Compound & Symmetry & Functional & Remark & Result \\
\hline
β-Sn$_3$N$_4$ & #176 & DFT (r2SCAN) & - & volume of the conventional unit cell (14 atoms) 233.1 Å³ \\
EuAgBi & P63mc & mBEEF & - & volume of the conventional unit cell (Z = 2) 166.6 Å³ \\
MgNbPt2 & P4/mmm & TPSS & - & volume of the conventional unit cell (4 atoms) 64.04 Å³ \\
Be3(BO3)2 & I-43m & DFT (r2SCAN) & - & volume of the conventional unit cell 395.6 Å³; number of formula units Z 4; volume per atom 8.990 Å³ \\
Rh$_2$Re & #71 & PET-OMat-S (machine-learned potential) & - & volume of the conventional unit cell 85.41 Å³; number of formula units Z 2; volume per atom 14.24 Å³ \\
anti-CdCl2-type Cs$_2$O & - & WC & - & volume of the conventional unit cell (hexagonal axes, Z = 3) 317.2 Å³ \\
Au$_2$AgY$_3$ & #123 & DFT (r2SCAN) & - & volume of the conventional unit cell 139.7 Å³; number of atoms in the cell 6 \\
CuMnSiO4 & F222 & r2SCAN+U & - & volume of the conventional unit cell (56 atoms) 606.5 Å³ \\
Zn$_3$Cd$_2$S$_3$Se$_2$ & #160 & DFT (r2SCAN) & - & volume of the conventional unit cell (hexagonal axes) 690.3 Å³; number of atoms in the cell 30; volume per atom 23.01 Å³ \\
WCdCa$_2$O$_6$ & #14 & r2SCAN+U & - & volume of the conventional unit cell 253.0 Å³; number of atoms in the cell 20 \\
LiNa$_2$F$_3$ & #164 & RPBE & - & volume of the conventional unit cell (Z = 1) 73.89 Å³ \\
Ba4BiAuGa6Se10S6 & Pm & DFT (r2SCAN) & - & volume of the conventional unit cell 808.9 Å³; number of formula units Z 1; volume per atom 28.89 Å³ \\
CoFe$_2$Mn & #139 & MEAM (force field) & - & volume of the conventional unit cell 93.42 Å³; number of atoms in the cell 8; volume per atom 11.68 Å³ \\
GaKF$_4$ & #123 & PET-MAD-S 1.6 (machine-learned potential) & - & volume of the conventional unit cell (6 atoms) 89.43 Å³ \\
Mn3FeCo2Ni6 & Pmm2 & DFT (r2SCAN) & doubtful: it relaxed to a cell whose proportions differ from the given one's by over 8% & volume of the conventional unit cell (Z = 1) 138.4 Å³ \\
Li4Ge2S5O & Cm & DFT (r2SCAN) & - & volume of the conventional unit cell (24 atoms) 434.4 Å³ \\
Sn$_5$Ge$_4$Si & #82 & DFT-PBEsol & - & volume of the conventional unit cell 565.1 Å³; number of atoms in the cell 20 \\
Ni$_4$PdFe & #12 & DFT (r2SCAN) & - & volume of the conventional unit cell (Z = 2) 138.6 Å³; volume per atom 11.55 Å³ \\
WTeO$_6$ & #148 & DFT-PBEsol & doubtful: two programs disagree under PBEsol & volume of the conventional unit cell (hexagonal axes, 24 atoms) 294.9 Å³; volume per atom 12.29 Å³ \\
BiOF & #166 & SevenNet-l3i5+D3(BJ) (machine-learned potential) & - & volume of the conventional unit cell (hexagonal axes, Z = 6) 277.6 Å³ \\
Pb2MoO5 & C2/m & DFT (r2SCAN) & - & volume of the conventional unit cell 559.4 Å³; number of atoms in the cell 32; volume per atom 17.48 Å³ \\
Ti4CN2 & I-4m2 & PET-MAD-S 1.6 (machine-learned potential) & - & volume of the conventional unit cell (14 atoms) 153.8 Å³ \\
Zr$_3$O & #167 & r2SCAN+SOC & - & volume of the conventional unit cell (hexagonal axes, Z = 6) 431.8 Å³; volume per atom 17.99 Å³ \\
B3AsPSb & Cm & DFT-PBEsol & - & volume of the conventional unit cell (Z = 2) 169.2 Å³; volume per atom 14.10 Å³ \\
chalcopyrite SnMgAs$_2$ & - & HSEsol & - & volume of the conventional unit cell 432.5 Å³; number of formula units Z 4; volume per atom 27.03 Å³ \\
PbRh$_2$Cr & #139 & DFT (r2SCAN) & - & volume of the conventional unit cell 127.6 Å³; number of atoms in the cell 8; volume per atom 15.94 Å³ \\
In$_3$B$_2$AsSb$_4$ & #160 & hybrid DFT (HSE06) & - & volume of the conventional unit cell (hexagonal axes) 796.3 Å³; number of atoms in the cell 30 \\
Sc2IrPt & P4/mmm & DFT (r2SCAN) & - & volume of the conventional unit cell (Z = 1) 68.52 Å³; volume per atom 17.13 Å³ \\
γ-CuI & F-43m & GFN1-xTB (tight binding) & - & volume of the conventional unit cell 237.5 Å³; number of formula units Z 4 \\
AlNiCaSi$_2$ & #119 & MACE-MPA-0 (machine-learned potential) & - & volume of the conventional unit cell (10 atoms) 165.7 Å³; volume per atom 16.57 Å³ \\
CrTa$_5$ & #12 & hybrid DFT (HSE06) & - & volume of the conventional unit cell 204.9 Å³; number of atoms in the cell 12 \\
CrB-type ScSi & Cmcm & DFT (LDA) & - & volume of the conventional unit cell (8 atoms) 137.1 Å³ \\